DFT results

Fe7Zn (P4/mmm), double counting: fixed, bands: pbesol, kelvin: 600 | PBEsol+DMFT at 600 K with a fixed double counting | magnetic-ion contribution to the states at the poorer edge of the DMFT gap (0 if there is no gap or a wide band sets it): 0.00 % | DMFT lasting moment m averaged over the Fe sites: 1.79 μB
MgCa2BaSi2O8 (P-3) | AMSET (on r2SCAN's bands) | μ_n (photodiode): 39.2 cm² V⁻¹ s⁻¹ | μ_h (photodiode): 1.0 cm² V⁻¹ s⁻¹
lead uranium oxide (Pb2UO5) (C2/c) | a fit to the RPA's screening (on r2SCAN's bands) | screening wave vector: 1.32 Å⁻¹
Sc5AsSe4 (Immm), Se 3d photoelectron line, reference: 2H-NbSe2, in space group 194 | r²SCAN | binding energy relative to the Fermi level: 55.35 eV | XPS chemical shift: 2.25 eV | initial-state term of the binding energy shift ΔE_B: 1.87 eV | final-state relaxation component of ΔBE: 0.38 eV
intermetallic TaNbW6 (Cmmm) | r²SCAN (remark: doubtful) | density of states within about 0.2 eV of the Fermi energy: 0.298 states/eV per atom
intermetallic Y3AgZn2 (P4/mmm) | vdW-DF2 | computed bandgap energy: 0.00 eV
barium palladium iridium oxide (BaPdIrO6) (P312) | r²SCAN | elastic constant C11: 176 GPa | elastic constant C12: 95.4 GPa | elastic constant C13: 64.1 GPa | elastic constant C33: 114 GPa | elastic constant C44: 34.3 GPa | elastic constant C15: -13.1 GPa
RbU(SO4)2 (P63/mmc) | r2SCAN+U | calculated density: 4.95 g/cm^3
Sr4Zn3 (R-3m) | r²SCAN | ε′(633 nm): -6.1 | imaginary part of the dielectric function at 633 nm: 7.5
cubic ZrO2 (Fm-3m) | B3LYP | computed bandgap energy: 5.24 eV; vs observed: band gap = 5.8 eV (cubic fluorite, indirect)
C7H6ClN5Zn (Cc) | r2SCAN+rVV10 | elastic constant C44: 6.5 GPa | elastic constant C55: 8.0 GPa | elastic constant C66: 8.6 GPa | elastic constant C15: -5.7 GPa | elastic constant C25: 1.5 GPa | elastic constant C35: -0.4 GPa
PaRuIn (C2/m) | r²SCAN | nearest-neighbour Pa–Ru distance: 2.29 angstrom | nearest-neighbour Ru–In distance: 2.75 angstrom
titanium gallium silicide (Ti2GaSi) (P2_1/m) | r²SCAN | mean atomic volume: 15.6 Å³ per atom
bixbyite Sc2O3 (Ia-3), migration of the Co interstitial, singly positive, unpaired electrons: 2 | HSE | three-dimensional migration energy: 1.51 eV
lithium ruthenium hydride (Li4RuH5) (I4/m), (110) facet | r²SCAN | surface formation energy: 0.56 J m-2
Ba4AsPCl2 (P2/m) | r2SCAN+rVV10 | density-of-states mass of conduction electrons: 1.1 m_0 | N_c at 300 K: 2.9e+19 cm^-3 | energy separation to the next conduction band: 0.00 eV | effective mass of a hole (m*_h): 2.9 m_0 | hole density-of-states effective mass: 5.6 m_0 | effective DOS N_v (T = 300 K): 3.3e+20 cm^-3
ilmenite-type MgGeO3 (R-3), N on O's site | r2SCAN with HSE06 band edges (remark: further charges may be stable) | zero-phonon energy for hole capture at a centre of charge -1: 3.01 eV | E_rel (h⁺ capture at q = -1): 1.16 eV | ⟨ħω⟩ (h⁺ capture, initial q = -1): 66 meV | lower-bound Huang-Rhys factor for capture of a hole by the defect with charge -1: 17.6 | classical barrier for nonradiative hole capture in charge state -1: 0.74 eV | free-to-bound emission peak (radiative hole capture, initial q = -1): 1.85 eV
cesium indium tin fluoride (CsInSn2F8) (P-1) | r²SCAN | mean atoms-in-molecules (AIM) charge on Cs: 0.91 e | mean atoms-in-molecules (AIM) charge on In: 2.21 e | mean atoms-in-molecules (AIM) charge on Sn: 1.61 e | mean atoms-in-molecules (AIM) charge on F: -0.79 e
Na2Sb4O7 (C2/c), Mg_Na | r2SCAN with HSE06 band edges | 300 K emission peak width (FWHM) for capture of a VBM hole by the 0 charge state: 0.74 eV
Rb2CdZn5O7 (Pmn21) | r2SCAN+rVV10 | formation energy from the elements: -1.56 eV per atom
tantalum tungsten germanide (TaWGe) (P-62m) | r²SCAN | bulk modulus B_0: 244 GPa
Li3CeU2S6 (C2/m) | r²SCAN | net magnetization: 0.58 μB per atom
intermetallic Y5MgAg4 (P4/mmm) | r²SCAN | T_c assuming an effective Coulomb repulsion μ* of 0.10: 0.35 K | T_c assuming an effective Coulomb repulsion μ* of 0.16: 0.00 K
non-crystalline Ge0.13Se0.87 | r2SCAN+rVV10 (remark: a learned potential made the glass) | mass density (ρ): 4.188 g/cm^3 | E: 12.026 GPa | average number of nearest neighbors per atom: 2.260 | average bond length: 2.370 angstrom | energy of formation ΔE_f: -0.028 eV per atom